Q: What does DFT-r2SCAN give for wurtz-stannite Li2CdSiS4 (remark: signs depend on the cell's orientation)?
A: The second-order nonlinear coefficient d33 is 7.11 pm/V, the second-order nonlinear coefficient d31 is -3.82 pm/V and the second-order nonlinear coefficient d32 is -2.83 pm/V.